DFT results

Calculations on Ca3Au4In (R-3m) with r2SCAN yield a worst-axis ρ0λ of 20.7 ×10⁻¹⁶ Ω m².

With r2SCAN, we obtain for MgZn3 (Pmmn) a worst-axis ρ0λ of 13.0 ×10⁻¹⁶ Ω m².

Calculations on Y2Au4Zn3 (Cmce) with r2SCAN yield a worst-axis ρ0λ of 20.9 ×10⁻¹⁶ Ω m².

With r2SCAN, we obtain for TaNb5Ru4 (C2/m) a worst-axis ρ0λ of 16.1 ×10⁻¹⁶ Ω m².